{"compound": "La₂CuFeO₆", "space_group": "#14", "method": "r2SCAN+U", "magnitude of the Cu quadrupole coupling constant [MHz]": 2.20, "position of the highest-frequency peak in the copper NQR spectrum [MHz]": 1.13, "V_zz at the Fe nucleus [×10²¹ V/m²]": -0.37, "Fe-site field-gradient asymmetry parameter": 0.44}
{"compound": "Ba₂Cu₃F₁₀", "space_group": "#12", "method": "r2SCAN shifted to the HSE06 gap", "long-wavelength limit of the optical refractive index n_∞": 1.59, "electronic contribution to the dielectric constant": 2.53, "index of refraction at 589 nm": 1.62, "birefringence in the long-wavelength limit": 0.009, "birefringence at 589 nm": 0.017, "V_d": 25}
{"compound": "La₃PuO₈", "space_group": "#63", "method": "r2SCAN+U", "ΔE_hull [meV per atom]": 31, "calculated density [g/cm3]": 7.36}
{"compound": "NdRhIn2", "space_group": "Cmcm", "method": "PBEsol", "shear modulus G [GPa]": 31, "Young's modulus (Y) [GPa]": 83}
{"compound": "TaNbCN", "space_group": "#156", "system": "neutral Ta monovacancy (next to 3 C and 3 N), 48-atom host supercell", "method": "HSE06", "electronic density of states near the Fermi level (within about 0.4 eV) [states/eV per atom]": 0.294}
{"compound": "Li2ScGaCl6", "space_group": "R3", "method": "r2SCAN shifted to the HSE06 gap", "E_onset (direct absorption, α = 1/μm) [eV]": 4.02, "computed absorption onset energy minus bandgap [eV]": 0.12, "E_onset (direct absorption, α = 10/μm) [eV]": 4.03, "coefficient of direct absorption for 589 nm light [per μm]": 0.00, "ideal solar cell efficiency η (thickness L = 0.5 μm, direct absorption) [%]": 0.0}
{"compound": "TiZnAl", "space_group": "#194", "method": "HSE12s", "computed energy gap [eV]": 0.00}
{"compound": "ScInO2Cl2", "space_group": "Pmm2", "method": "r2SCAN+rVV10", "ΔE_hull [meV per atom]": 52, "cohesive energy [eV per atom]": 5.02, "calculated density [g/cm3]": 3.85}
{"compound": "Ag4Al3", "space_group": "Immm", "system": "+2% biaxial strain in the (001) plane", "method": "r2SCAN", "remark": "without LO-TO splitting", "top zone-centre optical mode [cm⁻¹]": 287}
{"compound": "trirutile cobalt tantalate", "method": "r2SCAN+U", "shear modulus G [GPa]": 90.9, "Young's modulus (Y) [GPa]": 238, "Poisson's coefficient ν": 0.31, "calculated density [g/cm3]": 8.31, "bulk modulus B [GPa]": 205, "universal anisotropy index (5G_V/G_R + K_V/K_R − 6)": 1.3}
{"compound": "LaPd2O4", "space_group": "I41/a", "system": "(001) surface, ending in La over 2 O", "method": "r2SCAN", "workfunction [eV]": 2.99}
{"compound": "Sc₄Mg₂Zr", "space_group": "#65", "method": "r2SCAN", "magnitude of the Zr quadrupole coupling constant [MHz]": 8.33, "position of the highest-frequency peak in the zirconium NQR spectrum [MHz]": 2.27}
{"compound": "MgZr₂TiC", "space_group": "#123", "method": "r2SCAN", "bulk modulus K [GPa]": 126}
{"compound": "SrAl2O4", "space_group": "C2", "method": "the Bethe-Salpeter equation (on r2SCAN's bands)", "lowest singlet exciton binding energy from the Bethe–Salpeter equation [eV]": 0.825, "ΔE_ST [meV]": 121.5, "f_osc (first bright exciton, optimal polarization) [per nm³]": 1.41, "total oscillator strength per unit volume of the lowest-energy bright exciton [per nm³]": 0.47, "splitting between the lowest singlet and the first non-dark singlet [meV]": 0.000, "energy separation from S_1 to the first bright excitonic state [meV]": 219}
{"compound": "MoAs₂Te₂", "space_group": "#156", "method": "r2SCAN+rVV10", "cell volume per atom [A^3/atom]": 25.9}
{"compound": "CsK₂Mo₃F₁₂", "space_group": "#166", "method": "HSE06", "largest sphere-integrated Mo moment magnitude [Bohr magnetons]": 1.69}